First-principles data

rhombohedral SrCa₂Zn₂In₂ (R-3m)
functional: DFT (r2SCAN)
field gradient Vzz (In): 3.69 ×10²¹ V/m²
field gradient's asymmetry (In): 0.00
quadrupole coupling size (In): 68.8 MHz
highest NQR line (In): 11.5 MHz

monoclinic Ga₂Se₂S (Cc), at 600 K
functional: DFT (r2SCAN)
lattice thermal conductivity (a): 2.8 W/(m K)
lattice thermal conductivity (b): 2.4 W/(m K)
lattice thermal conductivity (c): 3.8 W/(m K)

cubic CaRhCu₄ (F-43m)
functional: DFT (r2SCAN)
mean Bader basin volume (Ca): 11.5 Å³
mean Bader basin volume (Rh): 20.2 Å³
mean Bader basin volume (Cu): 13.2 Å³

tetragonal Ta₃Ru₅B₂ (P4/mbm)
functional: DFT (r2SCAN)
unscreened plasma energy of free electrons: 2.63 eV
least unscreened plasma energy over polarisations: 0.84 eV
interband onset: 0.61 eV
sunlight absorbed by an opaque piece: 46 %
daylight through a 10 nm film: 13 %
width of hyperbolic range: 0.37 eV

monoclinic LiBiI₄ (P2/m)
functional: r2SCAN+rVV10
energy above hull: 18 meV/atom
cohesive energy: 2.45 eV/atom
density: 5.35 g/cm³
formation energy with spin-orbit coupling: -0.730 eV/atom

rhombohedral Nb₆V (R-3), +1.5% biaxial strain in the (0001) plane
functional: DFT (r2SCAN)
volume: 17.5 Å³ per atom

magnesium metagermanate ilmenite(0001) surface, Mg-terminated, with 3 O beneath, from the bulk band edges
functional: DFT (r2SCAN)
surface electron affinity: 1.06 eV

cubic manganese hexafluorozirconate
functional: hybrid DFT (HSE06)
calculated least direct gap: 5.80 eV

cubic Ra₂TiSnO₆ (Fm-3m)
functional: hybrid DFT (HSE06)
volume: 13.8 Å³ per atom

rhombohedral CdGa₄Sb₄Se (R3m), n-type conduction
functional: r2SCAN+SOC
remark: The undoped crystal's own electrons and holes change the coefficient by 10 μV/K or more up to 10¹⁸ per cm³ at 600 K and up to 10¹⁸ at 900 K, and the second set's often at heavier doping and lower temperature too. Those values hang on the gap, and on giving electrons and holes the same relaxation time. r2SCAN usually makes a gap too narrow. HSE06 gives these bands a gap of 0.60 eV
highest power factor over relaxation time (300 K): 9.0 ×10¹⁰ W/(m K² s)
highest power factor over relaxation time (600 K): 30 ×10¹⁰ W/(m K² s)
highest power factor over relaxation time (900 K): 57 ×10¹⁰ W/(m K² s)

NdBi3O6 (R3)
functional: r2SCANh
remark: 4f levels left out
calculated least direct gap: 3.66 eV
calculated band gap with spin-orbit coupling: 3.05 eV

CaMg8Zn4 (I4/mmm)
functional: DFT (r2SCAN)
colour CIELAB (L*): 92
colour CIELAB (a*): 0.00
colour CIELAB (b*): 0.00
colour CIELAB (C*): 0.00

GdAu2In (Fm-3m)
functional: DFT (r2SCAN)
states at Fermi level with spin-orbit coupling: 0.40 per eV per atom

double perovskite lanthanum magnesium titanate, point defect Al_Mg
functional: r2SCAN with HSE06 band edges
remark: further charges may be stable
zero phonon line (hole capture at charge 0): 4.39 eV
relaxation energy (hole capture at charge 0): 0.34 eV
mean phonon energy (hole capture at charge 0): 70 meV
lower bound on the Huang Rhys factor (hole capture at charge 0): 4.9
classical barrier to nonradiative capture (hole capture at charge 0): 11.90 eV
emission peak if radiative (hole capture at charge 0): 4.04 eV

tetragonal CrAu₄(121) surface (I4/m), CrAu₄-terminated, with CrAu₄ beneath
functional: DFT (r2SCAN)
surface energy: 1.02 J/m²

monoclinic Ti₃SnO₇ (P2₁/m)
functional: DFT (r2SCAN)
remark: has imaginary modes; without LO-TO splitting
highest zone-center phonon frequency: 839 cm⁻¹

orthorhombic Cs₄Au₄I₃Br₉ (Amm2)
functional: PET-MAD-S 1.6 (machine-learned potential)
shear modulus (Hill average): 5.31 GPa
Young's modulus (Hill average): 14.24 GPa
highest zone-centre vibration of the computed cell: 237.0 cm⁻¹
energy of mixing from CsAuBr3 and CsAuI3 in the I4/mmm structure: -1.627 meV/atom
Poisson's ratio (Hill average): 0.342
longitudinal speed of sound in a polycrystal: 2.006 km/s

Ca2PtN2 (I4/mmm)
functional: DFT (r2SCAN)
bulk over shear modulus: 1.69
longitudinal sound speed: 5.19 km/s
transverse sound speed: 2.98 km/s
mean sound speed: 3.31 km/s
Debye temperature: 391 K
minimum lattice thermal conductivity: 0.97 W/(m K)

trigonal KUVCl₆ (P-31c)
functional: r2SCAN+U+rVV10
mean Bader basin volume (K): 21.4 Å³
mean Bader basin volume (U): 21.9 Å³
mean Bader basin volume (V): 11.5 Å³
mean Bader basin volume (Cl): 34.0 Å³

Sc3C2 (P-3m1)
functional: RPA@r2SCAN
formation energy: -0.56 eV per atom

Al2MoC2 (P-6m2)
functional: DFT (r2SCAN)
density of states within about 0.2 eV of the Fermi level: 0.378 states/eV per atom

alpha-quartz SiO2 (P3221), B on Si's site next to interstitial Cu
functional: PBE0
remark: the host may rearrange around B_Si–Cu_i(-2)
transition level above valence band (0/-2): 7.01 eV

monoclinic Mg₂RhSn₂ (C2/m)
functional: DFT (r2SCAN)
states at Fermi level with spin-orbit coupling: 0.37 per eV per atom

delafossite AgRhO2 (R-3m), at 300 K
functional: DFT (r2SCAN)
lattice thermal conductivity: 61 W/(m K)
isotopically pure lattice thermal conductivity: 62 W/(m K)
lattice thermal conductivity in 100 nm grains: 31 W/(m K)
lattice thermal diffusivity: 24 mm²/s
isochoric heat capacity: 2.51 MJ/(m³ K)
heat capacity weighted anharmonic linewidth percent of frequency: 0.71